Computed values

- 1T-NbSe2 (0001) surface, terminated by Se over Nb: r²SCAN+rVV10 E_cleav 26.7 meV/Å^2, directionally averaged tensile surface stress 0.0 N/m
- Mg2Ga2S5 (0001) surface (space group No. 164), terminated by S over Ga: r²SCAN+rVV10 E_cleav 16.3 meV/Å^2, directionally averaged tensile surface stress 0.1 N/m
- Bi2OS2 (100) surface (space group No. 12), terminated by S over Bi: r²SCAN+rVV10 E_cleav 30.7 meV/Å^2, directionally averaged tensile surface stress -0.1 N/m